Computed values

formula & space group & theory & remark & result \\
\hline
Cd₃Mg₂S₄Se & R3m & PBEsol & - & unit-cell volume (hexagonal axes, 30 atoms) 745.2 Å³ \\
CuMoTi₂ & Fm3̄m & PBEsol & - & unit-cell volume 232.8 Å³; number of formula units Z 4 \\
InCd₂Sc₃ & P4/mmm & r2SCAN & - & unit-cell volume (6 atoms) 132.3 Å³; volume per atom 22.05 Å³ \\
C16H12N8Te2 & P-1 & PET-OMat-S+D3(BJ) (machine-learned potential) & - & conventional cell volume (Z = 1) 423.0 Å³; volume per atom 11.13 Å³ \\
Ir₃CoAg₄Te₈ & R3̄m & r2SCAN & - & cell volume V (hexagonal axes, 48 atoms) 1300 Å³ \\
Zn₂SeTe & P4/mmm & MS2 & - & cell volume V 81.93 Å³; number of formula units Z 1 \\
NbCo2Al3 & P4/mmm & MACE-MPA-0 (machine-learned potential) & - & unit cell volume 79.21 Å³; number of atoms in the cell 6 \\
fluorite-type magnesium fluoride & - & PET-MAD-S 1.6 (machine-learned potential) & - & conventional cell volume (12 atoms) 118.9 Å³ \\
AlNiTh & P6̄2m & PBEsol & - & cell volume V 169.4 Å³; number of atoms in the cell 9 \\
Mo₃Ta₂Ti₃ & Immm & r2SCAN & - & cell volume V (16 atoms) 263.7 Å³ \\
Cd₂AsCl & P3m1 & PET-MAD-S 1.6 (machine-learned potential) & - & cell volume V 117.5 Å³; number of atoms in the cell 4 \\
NaSnAsTe & Pca21 & r2SCAN & - & cell volume V (Z = 4) 521.4 Å³ \\
Ni₃Mg₂CuO₆ & Cm & r2SCAN & - & unit-cell volume 219.6 Å³; number of atoms in the cell 24 \\
Mn₈Co & I4/mmm & vdW-DF2 & not the ground state; doubtful & cell volume V (Z = 2) 203.0 Å³; volume per atom 11.28 Å³ \\
orthorhombic-I hafnium oxide & Pbca & MACE-MPA-0 (machine-learned potential) & - & volume of the conventional unit cell 281.8 Å³; number of atoms in the cell 24 \\
YScWO6 & P-31c & r2SCAN & - & volume of the conventional unit cell (18 atoms) 229.5 Å³ \\
tin monosulfide & I4/m & r2SCAN & - & cell volume 486.6 Å³; number of formula units Z 8; volume per atom 30.41 Å³ \\
Mg₃Cd₃S₄Se₂ & P3m1 & HSE06 & - & unit cell volume 303.2 Å³; number of formula units Z 1 \\
SrKN₄ & C2/m & r²SCAN+rVV10 & - & cell volume V (12 atoms) 196.4 Å³ \\
1T-tin diselenide & - & r2SCAN & - & volume of the conventional unit cell (Z = 1) 83.16 Å³ \\
Al₄NPSb₂ & R3m & PBE & - & unit cell volume (hexagonal axes, 24 atoms) 538.3 Å³ \\
CoAu₂Ba₂O₂Se₂ & I4/mmm & HSE06 & doubtful: it relaxed to a cell whose proportions differ from the given one's by over 8% & cell volume V (Z = 2) 355.1 Å³; volume per atom 19.73 Å³ \\
Ta₃Cu₂PS₄ & P6̄m2 & LDA & - & volume of the conventional unit cell 153.9 Å³; number of formula units Z 1; volume per atom 15.39 Å³ \\
VNbCaO₆ & Cm & r2SCAN & doubtful: the cells may differ in a second way, such as a distortion that only some of them made, so their differences needn't come from the stated change & unit-cell volume 233.9 Å³; number of formula units Z 2 \\